Computed values

1. Ta2O5(211) surface (Pmma), outermost layer a half-occupied layer of O, subsurface a half-occupied layer of O, a half-occupied layer of O and O: DFT (r2SCAN) half the trace of the mean surface stress tensor (tensile positive) 1.9 N/m